r2SCAN+rVV10 run on Ti6Re2Os3Hg5 in Pmmm, no. 47 finished: unit cell volume (16 atoms) = 283.7 Å³
PBEsol+D3(BJ) run on orthorhombic BaI2 in Pnma finished: unit cell volume (12 atoms) = 462.3 Å³
DFT-r2SCAN run on La2Ir3Ga in R-3m finished: unit cell volume (hexagonal axes) = 344.5 Å³, number of formula units Z = 3
DFT-PBEsol run on La8Sn5Pb in I-4, no. 82 finished: unit cell volume (Z = 2) = 908.0 Å³
DFT-r2SCAN run on Cs2Ca(TeO3)2 in R-3m, no. 166 finished: unit cell volume (hexagonal axes, Z = 3) = 689.0 Å³
DFT-r2SCAN run on NbSiBi in P4/nmm, no. 129 finished: unit cell volume = 117.5 Å³, number of formula units Z = 2
SevenNet-0 (machine-learned potential) run on TiNiIrSn in I-4m2, no. 119 finished: unit cell volume (8 atoms) = 122.8 Å³
r2SCAN+rVV10 run on HoInTe2 in R-3m, no. 166 finished: unit cell volume (hexagonal axes) = 396.4 Å³, number of atoms in the cell = 12, volume per atom = 33.03 Å³
PET-OMat-S (machine-learned potential) run on layered hexagonal AlN finished: unit cell volume = 39.69 Å³, number of formula units Z = 2
DFT-r2SCAN run on GaAl2As2Bi in I-4m2, no. 119 finished: unit cell volume = 307.8 Å³, number of atoms in the cell = 12, volume per atom = 25.65 Å³
r2SCAN+rVV10 run on SnP2S6 in C2 finished: unit cell volume = 410.8 Å³, number of formula units Z = 2
r2SCAN+rVV10 run on austinite CaZn(AsO4)(OH) finished: unit cell volume = 395.3 Å³, number of formula units Z = 4, volume per atom = 10.98 Å³